DFT results

DFT (r2SCAN) gives tetragonal B2RaRu2 (I4/mmm, #139) a D_calc of 7.96 g/cm^3, an energy relative to the most stable decomposition products of -2 meV per atom, a cohesive energy of 5.57 eV/atom and a Fermi-level density of states of 0.46 per eV per atom.